When chalcopyrite As2GeMg is calculated with evGW0, the calculated VBM–CBM gap is 1.8 eV. When MoSe2Te2W [P-3m1] is calculated with HSE06, the calculated VBM–CBM gap is 1.0 eV. We ran PBEsol on Fr2TlInI6 [Fm-3m] and found that its calculated VBM–CBM gap is 0.6 eV. We ran r²SCAN on D019 Fe3Sn [P63/mmc] (+3.6% shear strain between [11-20] and [0001]) and found that its calculated VBM–CBM gap is 0.0 eV. When Cu4Pt7 [P1] is calculated with r²SCAN, the calculated VBM–CBM gap is 0.0 eV. We ran HSE06 on LaMoO6Ra2 [Fm-3m] (biaxially strained by -0.5% in the (001) plane) and found that its calculated VBM–CBM gap is 0.0 eV. When Cl6MoNa [R-3] is calculated with SCAN, the calculated VBM–CBM gap is 0.0 eV. We ran HSE06 on Ag3CaCl6 [P-1] and found that its calculated VBM–CBM gap is 0.7 eV. We ran r²SCAN on HfNTi [P3m1] and found that its calculated VBM–CBM gap is 0.0 eV. When Bi4CuFe3Te4 [Pm] is calculated with HISS (remark: not the ground state), the calculated VBM–CBM gap is 0.0 eV. We ran LDA on Cd2HgSSe2(100) [I-4m2] (thickness t = 6.4 Å) and found that its calculated VBM–CBM gap is 1.0 eV. We ran HISS on Ca6SeTe5(010) [C2/m] (thickness t = 6.6 Å) and found that its calculated VBM–CBM gap is 1.9 eV.